First-principles data

compound	space group	functional	direct optical absorption onset E_onset at 1 μm⁻¹ [eV]	computed optical absorption onset relative to Eg [eV]	direct optical absorption onset E_onset at 10 μm⁻¹ [eV]	α at 589 nm (direct transitions only) [per μm]	ideal solar cell efficiency for a 0.5 μm thick absorber with direct absorption only [%]
GeBr2	Cmce	r2SCAN+rVV10 shifted to the HSE06 gap	3.16	0.31	3.69	0.00	3.2
Rb3MoH7	Fmm2	r2SCAN shifted to the HSE06 gap	3.39	0.15	4.87	0.00	1.1